Formula	Space group	System	Method	Remark	S at carrier concentration 1e+18 cm⁻³ and T = 300 K [uV/K]	S at carrier concentration 1e+19 cm⁻³ and T = 300 K [uV/K]	S at carrier concentration 1e+20 cm⁻³ and T = 300 K [uV/K]	S at carrier concentration 1e+21 cm⁻³ and T = 300 K [uV/K]
C6H6CdN4O4	P-1	n-type carriers	r²SCAN + SOC	The electrons are so heavy that they may hop rather than move in bands, which the calculation assumes	-692	-494	-296	-94
ordered BeSiAs0.5P1.5	C2	p-type carriers	r²SCAN + SOC	-	509	317	152	47
GaVO4	Cmcm	holes	HSE06 + SOC	-	575	378	191	75
LiSmGe	P-62m	p-type carriers	r²SCAN + SOC	The undoped crystal's own electrons and holes change the coefficient by 10 μV/K or more up to 10²⁰ per cm³ at 300 K, up to 10²⁰ at 600 K and up to 10²¹ at 900 K, and the second set's often at heavier doping and lower temperature too. Those values, of which some even have their sign reversed, hang on the overlap, and on giving electrons and holes the same relaxation time. r2SCAN can close a real gap. In the DFT code and without spin-orbit coupling, HSE06 gives these bands no gap	-57	-39	88	54
Ca4MgAl2Si3O14	P1	p-type carriers	HSE06 + SOC	The holes are so heavy that they may hop rather than move in bands, which the calculation assumes	716	517	318	106
orthorhombic FeSe2	-	p-type carriers	r²SCAN + SOC	The undoped crystal's own electrons and holes change the coefficient by 10 μV/K or more up to 10¹⁸ per cm³ at 600 K and up to 10¹⁹ at 900 K, and the second set's often at heavier doping and lower temperature too. Those values hang on the gap, and on giving electrons and holes the same relaxation time. r2SCAN usually makes a gap too narrow	525	330	155	80
Nb3Sb2Te5	I-43m	p-type carriers	r²SCAN + SOC	The undoped crystal's own electrons and holes change the coefficient by 10 μV/K or more up to 10¹⁹ per cm³ at 900 K, and the second set's often at heavier doping and lower temperature too. Those values hang on the gap, and on giving electrons and holes the same relaxation time. r2SCAN usually makes a gap too narrow. HSE06 gives these bands a gap of 1.17 eV	648	450	251	79
SrS2	I4/mcm	holes	HSE06 + SOC	-	443	250	93	30